Calculated properties

LaY₂Sn in P4/mmm was studied in PET-MAD-S 1.6 (machine-learned potential), where its unit cell volume equals 125.0 Å³ and its number of formula units Z equals 1.